1. Hf<sub>2</sub>Ni<sub>9</sub>Sn (P-3m1): PBEsol volume 12.4 Å³/atom
2. TaOF<sub>2</sub> (P4/mmm): r²SCAN volume 16.0 Å³/atom
3. Mn8AlSi7N16 (I-4): r²SCAN volume 10.6 Å³/atom
4. ScHfFe<sub>2</sub> (P4/mmm): r²SCAN volume 16.3 Å³/atom
5. Ag<sub>2</sub>TeBr<sub>6</sub> (R-3): LDA volume 27.1 Å³/atom
6. Ga<sub>2</sub>As<sub>2</sub>Se<sub>3</sub>Te<sub>3</sub> (P2/m), uniaxial [010] strain of -0.5%: HSE06 volume 26.0 Å³/atom
7. Cs<sub>3</sub>La<sub>2</sub>AuS<sub>4</sub> (P2<sub>1</sub>/m): r²SCANh volume 34.8 Å³/atom
8. ZrNiSi (P6<sub>3</sub>mc): r²SCAN volume 15.2 Å³/atom